First-principles data

| Formula | Symmetry | Theory | Result |
|---|---|---|---|
| HfPbSe3 | Pm-3m, No. 221 | r²SCAN | cell volume (5 atoms) 138.1 Å³ |
| SnBaS2 | P2_1/c, No. 14 | r2SCAN+rVV10 | unit cell volume (Z = 4) 460.8 Å³ |
| LaMoN3 | P4mm | GGA-PBE | cell volume V (Z = 1) 69.78 Å³ |
| Al2MgGeN4 | P2_1, No. 4 | r²SCAN | unit cell volume (Z = 2) 176.6 Å³ |
| Sn2RbBr5 | I4/mcm, No. 140 | r2SCAN0 | conventional cell volume 1079 Å³; number of formula units Z 4 |
| aluminum trifluoride | P6_322, No. 182 | HSE | volume of the unit cell (8 atoms) 78.80 Å³; volume per atom 9.850 Å³ |
| rock-salt lead(II) selenide | Fm-3m, No. 225 | WC | cell volume V (Z = 4) 226.1 Å³ |
| Zn2Li6Si | P-3m1, No. 164 | GGA-PBE | volume of the unit cell (Z = 1) 134.4 Å³; volume per atom 14.93 Å³ |
| Zn2Sr | P6_3/mmc, No. 194 | SevenNet-0 (machine-learned potential) | cell volume V (Z = 4) 277.3 Å³ |
| AlCo2Ta2Ge | P-4m2, No. 115 | r²SCAN | unit-cell volume (Z = 1) 92.46 Å³ |
| Mo4Ta2NbHf | P4/mmm, No. 123 | GGA-PBEsol | unit-cell volume 132.8 Å³; number of formula units Z 1 |
| Hf2TiB6 | P6/mmm, No. 191 | DFT-LDA | unit cell volume (9 atoms) 82.32 Å³ |
| PtMoVTi | F-43m, No. 216 | r²SCAN | unit-cell volume 237.6 Å³; number of formula units Z 4 |
| Ti2Ni3 | Cmcm | HSE | cell volume 251.6 Å³; number of atoms in the cell 20 |
| Nb2RbCsN4 | Pbca, No. 61 | r²SCAN | unit cell volume (64 atoms) 1293 Å³ |
| CuNaO | I4/mmm, No. 139 | r²SCAN | cell volume (24 atoms) 357.2 Å³ |